Mn₂Ti Laves phase, -1.2% biaxial strain in the (0001) plane; DFT (PBEsol); magnetic moment: 0.00 μB per atom
RbTlBi2S4 in R-3m; HSE06 hybrid DFT; calculated least direct gap: 1.24 eV
orthorhombic Ni₅PtSi₃ in Amm2, No. 38, -1.2% biaxial strain in the (001) plane; DFT (PBE); calculated band gap: 0.00 eV
trigonal SnRb₂TeO₆ in P3̄1c, No. 163; r2SCAN+rVV10; volume: 16.4 Å³ per atom
cubic ZnAu₂P₅ in F4̄3m, No. 216; a learned potential, quasi-harmonic to first order, on a structure that the potential relaxed and DFT didn't; thermal expansion along c at 300 K by a learned potential: 13.5 10⁻⁶/K
wurtzite BP in P63mc; WC; formation energy: -0.44 eV per atom; vs lab value: BP (cubic, F-43m): formation enthalpy -29 kcal/mol (295 K, from violet phosphorus)
rhombohedral Be₂BC in R3̄m, No. 166; r2SCAN+rVV10; density: 2.54 g/cm³; cohesive energy: 5.48 eV/atom; states at Fermi level: 0.022 per eV per atom
tetragonal NdSbTe in P4/nmm, No. 129, wavelength: 633, thickness: 10; DFT (PBEsol); least plasma energy over polarisations: 1.66 eV; reflectance at 633 nm: 32 %; plasmonic quality −ε1/ε2 at 633 nm: 0.00; lightness L*: 68; redness a*: -6; yellowness b*: -6